{"compound": "tetragonal ScRuIn5", "space_group": "P4/mmm, tetragonal", "method": "DFT-r2SCAN", "energy above hull [meV/atom]": 24, "cohesive energy [eV/atom]": 3.50, "states at Fermi level [per eV per atom]": 0.42, "unenhanced Sommerfeld coefficient [mJ/(mol K²)]": 6.86, "density [g/cm³]": 7.82}
{"compound": "V6W5Al", "space_group": "Cmmm", "method": "DFT-r2SCAN", "energy above hull [meV/atom]": 50, "cohesive energy [eV/atom]": 6.06, "states at Fermi level [per eV per atom]": 0.94, "unenhanced Sommerfeld coefficient [mJ/(mol K²)]": 26.5, "density [g/cm³]": 12.02, "formation energy with spin-orbit coupling [eV/atom]": -0.096}
{"compound": "rhombohedral Rb4Pu3HfS8", "space_group": "R-3m, rhombohedral", "method": "r²SCAN+rVV10", "energy above hull [meV/atom]": 16, "cohesive energy [eV/atom]": 4.74, "states at Fermi level [per eV per atom]": 0.53, "unenhanced Sommerfeld coefficient [mJ/(mol K²)]": 20.0, "density [g/cm³]": 5.76, "formation energy with spin-orbit coupling [eV/atom]": -1.863}
{"compound": "cubic Y4NiGa12", "space_group": "Im-3m, cubic", "method": "DFT-r2SCAN", "energy above hull [meV/atom]": 30, "cohesive energy [eV/atom]": 3.84, "states at Fermi level [per eV per atom]": 0.17, "unenhanced Sommerfeld coefficient [mJ/(mol K²)]": 7.0, "density [g/cm³]": 6.70}
{"compound": "RuIr5B4", "space_group": "C2/m", "method": "DFT-r2SCAN", "energy above hull [meV/atom]": 0.0, "cohesive energy [eV/atom]": 6.94, "states at Fermi level [per eV per atom]": 0.29, "unenhanced Sommerfeld coefficient [mJ/(mol K²)]": 6.9, "density [g/cm³]": 15.83, "formation energy with spin-orbit coupling [eV/atom]": -0.252}
{"compound": "tetragonal CaAcOs2N4", "space_group": "I4/mmm, tetragonal", "method": "DFT-r2SCAN", "energy above hull [meV/atom]": 0.0, "cohesive energy [eV/atom]": 5.81, "states at Fermi level [per eV per atom]": 0.26, "unenhanced Sommerfeld coefficient [mJ/(mol K²)]": 4.96, "density [g/cm³]": 10.1, "formation energy with spin-orbit coupling [eV/atom]": -0.674}
{"compound": "InZrTe", "space_group": "P4/nmm", "method": "DFT-r2SCAN", "energy above hull [meV/atom]": 55, "cohesive energy [eV/atom]": 4.15, "states at Fermi level [per eV per atom]": 0.50, "unenhanced Sommerfeld coefficient [mJ/(mol K²)]": 3.51, "density [g/cm³]": 7.59, "formation energy with spin-orbit coupling [eV/atom]": -0.693}
{"compound": "trigonal ThReBr", "space_group": "P-3m1, trigonal", "method": "r²SCAN+rVV10", "energy above hull [meV/atom]": 0.0, "cohesive energy [eV/atom]": 6.20, "states at Fermi level [per eV per atom]": 0.51, "unenhanced Sommerfeld coefficient [mJ/(mol K²)]": 3.60, "density [g/cm³]": 9.77, "formation energy with spin-orbit coupling [eV/atom]": -0.906}
{"compound": "rhombohedral Mg6Zn7", "space_group": "R-3m, rhombohedral", "method": "DFT-r2SCAN", "energy above hull [meV/atom]": 17, "cohesive energy [eV/atom]": 1.70, "states at Fermi level [per eV per atom]": 0.29, "unenhanced Sommerfeld coefficient [mJ/(mol K²)]": 8.8, "density [g/cm³]": 4.49}
{"compound": "orthorhombic CaLaNi", "space_group": "Cmcm, orthorhombic", "method": "DFT-r2SCAN", "energy above hull [meV/atom]": 1, "cohesive energy [eV/atom]": 3.73, "states at Fermi level [per eV per atom]": 0.85, "unenhanced Sommerfeld coefficient [mJ/(mol K²)]": 6.03, "density [g/cm³]": 4.46}
{"compound": "CsGaSnTe3", "space_group": "Cmcm", "method": "r²SCAN+rVV10", "energy above hull [meV/atom]": 30, "cohesive energy [eV/atom]": 3.13, "states at Fermi level [per eV per atom]": 0.06, "unenhanced Sommerfeld coefficient [mJ/(mol K²)]": 0.78, "density [g/cm³]": 5.31, "formation energy with spin-orbit coupling [eV/atom]": -0.653}
{"compound": "trigonal Pd2SbTe3", "space_group": "P-3m1, trigonal", "method": "DFT-r2SCAN", "energy above hull [meV/atom]": 40, "cohesive energy [eV/atom]": 3.24, "states at Fermi level [per eV per atom]": 0.48, "unenhanced Sommerfeld coefficient [mJ/(mol K²)]": 6.78, "density [g/cm³]": 8.05, "formation energy with spin-orbit coupling [eV/atom]": -0.306}